{"compound": "BaAg2AlSe4 (barium silver aluminum selenide)", "space_group": "I-42m", "method": "MS0", "unit cell volume (16 atoms) [Å³]": 418.0}
{"compound": "Sr2Mo2O5", "space_group": "C2/c", "method": "r2SCAN meta-GGA", "unit cell volume [Å³]": 1501, "number of formula units Z": 12}
{"compound": "TaNbAsP", "space_group": "Cm", "method": "DFT (PBE)", "unit cell volume [Å³]": 268.6, "number of formula units Z": 4}
{"compound": "orthorhombic perovskite NdScO3", "method": "r2SCAN meta-GGA", "unit cell volume [Å³]": 259.4, "number of formula units Z": 4}
{"compound": "Sm3AgN (samarium silver nitride)", "space_group": "Pm-3m", "method": "r2SCAN meta-GGA", "unit cell volume (Z = 1) [Å³]": 118.0, "volume per atom [Å³]": 23.60}
{"compound": "ZrTi6N7", "space_group": "R-3m", "method": "GFN1-xTB (tight binding)", "unit cell volume (hexagonal axes, Z = 3) [Å³]": 387.4}
{"compound": "Ga8P4As3Sb", "space_group": "P3m1", "method": "optPBE-vdW", "unit cell volume [Å³]": 372.4, "number of formula units Z": 1}
{"compound": "Ba-Al-Sn compound BaAlSn3", "space_group": "Cm", "method": "r2SCAN meta-GGA", "unit cell volume [Å³]": 623.8, "number of atoms in the cell": 20}
{"compound": "As2TeSe2", "space_group": "R-3m", "method": "rev-vdW-DF2", "unit cell volume (hexagonal axes, Z = 3) [Å³]": 371.6}
{"compound": "Ag3PaO4 (silver protactinium oxide)", "space_group": "C2/m", "method": "r2SCAN meta-GGA", "unit cell volume (64 atoms) [Å³]": 956.2}
{"compound": "Sn7Ge (tin germanide)", "space_group": "I-42m", "method": "vdW-DF3-opt2", "unit cell volume [Å³]": 428.1, "number of formula units Z": 2}
{"compound": "Cd3ZnO4", "space_group": "Imm2", "method": "DFT (PBE)", "unit cell volume [Å³]": 240.5, "number of formula units Z": 2}